Calculated properties

Ca2CoNi2 (Immm) | DFT-r2SCAN | total magnetic moment per atom 0.00 μB per atom
Cs2O12RuU3 (R-3m) | r²SCAN shifted to the HSE06 gap | theoretical E_onset − E_g 0.19 eV | absorption threshold for vertical transitions at α = 10 μm⁻¹ 3.00 eV | α_direct at λ = 589 nm 1.0 per μm | photovoltaic efficiency limit of a 0.5 μm film from direct optical transitions 16.6 %
L21 Co2GaMn | r²SCAN+SOC | density of states N(E) averaged over approximately E_F ± 0.2 eV 0.690 states/eV per atom | maximum local spin moment 3.038 Bohr magnetons | highest atom-resolved orbital moment m_L in absolute value 0.013 Bohr magnetons [experiment: ordered moment 3 μB (L21, for Mn)]
Hf3O8Sn (P2), absolute temperature 300 K | DFT-r2SCAN | 100 × F_cubic/F_harmonic at classical thermal displacements 13 | percentage of the inverse lifetime of heat-carrying phonons due to four-phonon collisions 3 | off-diagonal contribution to lattice thermal conductivity in percent 3
Ge2La2Mn2N (C2/m) | DFT-r2SCAN | shear modulus G 52.8 GPa | E-modulus 130 GPa | Poisson's ratio (μ) 0.23 | crystallographic density D_x 6.62 g cm⁻³ | bulk modulus (K) 80.2 GPa | universal anisotropy index A^U 0.51
Mg4O5V (I4/m) | r²SCAN+U | mean atomic volume 9.5 Å³/atom
BaGaGe2Pd (I-4m2) | DFT-r2SCAN | ρ × λ (worst axis) 32.8 ×10⁻¹⁶ Ω m²
ordered Cs0.5Rb0.375K0.125H (R-3m) | r²SCAN+rVV10 | E_above_hull 12 meV/atom | E_coh 1.86 eV per atom | crystallographic density D_x 3.09 g cm⁻³
tetragonal BaO2 | DFT-HSE06 (remark: doubtful: two programs disagree under PBEsol) | mean nearest-neighbour distance 1.877 Å | lattice parameter c 3.804 Å [experiment: c = 6.841 Å (CaC2 type)]
Ge2Mg3 (R-3c) | DFT-r2SCAN | crystallographic density D_x 3.55 g cm⁻³ | energy above the lowest-energy combination of other phases 110 meV/atom | E_coh 2.78 eV per atom | total DOS at the Fermi energy 0.11 per eV per atom
ScPd6Au2 (P42/mnm) | DFT-r2SCAN | absorption cross section per particle volume (C_abs/V) for a small sphere immersed in water, 400 to 700 nm 15 μm²/μm³ | absorption cross section per particle volume (C_abs/V) for a small sphere immersed in water, 700 to 1350 nm 5.6 μm²/μm³
LaRu2Sn2 (I4/mmm) | DFT-r2SCAN | La 5d orbital occupancy per atom 1.9 | DOS-weighted average of E − E_F over occupied La 5d states -2.25 eV | La 4f orbital occupancy per atom 0.2 | DOS-weighted average of E − E_F over occupied La 4f states -1.52 eV | Ru 4d orbital occupancy per atom 7.6 | DOS-weighted average of E − E_F over occupied Ru 4d states -1.78 eV
AuGaSe4Zn2 (Amm2) | DFT-r2SCAN | crystallographic density D_x 6.152 g cm⁻³ | mean nearest-neighbour distance 2.431 Å | lattice parameter a 4.093 Å | lattice parameter b 8.154 Å | lattice parameter c 11.54 Å | avg. NN distance at the Au site (4 neighbors) 2.544 Å
O6RuSr3 (10-11) (R-3), SrO-terminated, with O beneath and, on the other side, O-terminated, with Sr beneath | DFT-r2SCAN | surface energy γ̄ (mean of top and bottom surfaces) 0.84 J/m² | average tensile surface stress (τ_11 + τ_22)/2 -0.1 N/m
CaGa5PdPt (Imm2) | DFT-r2SCAN | minimum Pd–Ga interatomic distance 2.41 Å | minimum Pt–Ga interatomic distance 2.44 Å | minimum Ca–Pt interatomic distance 3.21 Å
Cu2InY3 (P4/mmm) | DFT-r2SCAN | ρ × λ (worst axis) 16.8 ×10⁻¹⁶ Ω m²
Au2CuSi (Imm2) | DFT-r2SCAN | Fermi-level DOS projected onto Au 5d orbitals (per eV per Au atom) 0.098 | Fermi-level DOS projected onto Cu 3d orbitals (per eV per Cu atom) 0.070 | Fermi-level DOS projected onto Si 3p orbitals (per eV per Si atom) 0.45
SrBe2N2 (I4/mcm), Li on Sr's site, in the growth that favours it most | r²SCAN with HSE06 band edges (remark: further charges may be stable) | formation energy ΔE_f with the Fermi level at the center of the bandgap 1.84 eV
Hg3Bi4Sb2 (P-1) | r²SCAN+rVV10 | spectral width of the hyperbolic region 0.00 eV | chroma 1 | color coordinate L* 89 | CIELAB a* 0.00 | yellowness (b*) 1 | minimum principal-axis plasma energy ħω_p,min 2.30 eV
Na2WF6 (P42/mnm) | r²SCAN+U | electric field gradient V_zz at Na 0.70 ×10²¹ V/m² | sodium electric field gradient (EFG) asymmetry parameter 0.45 | Na quadrupolar coupling constant C_Q (absolute value) 1.77 MHz | Na NQR frequency ν_NQR (highest line) 0.914 MHz | electric field gradient V_zz at W -27.3 ×10²¹ V/m² | tungsten electric field gradient (EFG) asymmetry parameter 0.01
MgN2Th (Pnma) | DFT-HSE06 | theoretical minimum direct energy gap 1.25 eV | theoretical E_g (with SOC) 1.13 eV | theoretical E_g^dir (with SOC) 1.23 eV
AsIn2Se (R-3m) | DFT-r2SCAN | imaginary part of the interband dielectric function at 3 eV 28 | imaginary part of the interband dielectric function at 5 eV 7.7
Cu2ZrO5 (P21/c) | DFT-r2SCAN | theoretical minimum direct energy gap 0.81 eV
K2Se (Pnma) | DFT-r2SCAN | r²SCAN bandgap excluding SOC 2.61 eV
Cu4InLa (F-43m), neutral antisite lanthanum on the copper sublattice, 24-atom simulation cell, with respect to the elemental phases | DFT-PBEsol | E_form 2.35 eV
Hf2Ti4Al3C3 (C2/c) | DFT-r2SCAN | C44 93.2 GPa | C55 93.7 GPa | C66 128 GPa | C15 0.5 GPa | C25 -0.3 GPa | C35 -0.1 GPa
Se2Te4W3 (P3m1), ε_[1-100] = +1.6%, uniaxial | r²SCAN+rVV10 | direction-averaged hole mass m_h (harmonic mean) 0.612 m₀ | elastic strain energy 2.758 meV/atom | uniaxial stress (tension positive) 2.250 GPa
tetragonal HfO2(001) covered by cubic Ni(100) | r²SCAN+rVV10 (remark: this method failed a lab check: work of separation) | separation work 2.04 J/m²
Hf4Sb7Sn (Pm) | DFT-r2SCAN | ρ × λ (worst axis) 184 ×10⁻¹⁶ Ω m²
Bi6Ca5Sr (P2/m) | r²SCAN+rVV10 | DOS(E_F) 0.27 per eV per atom
Ni2Pd3 (C2/c) | DFT-r2SCAN | DOS(E_F) 0.87 per eV per atom
BaCr2O4 (Pmmn) | r²SCAN+U | incompressibility 129 GPa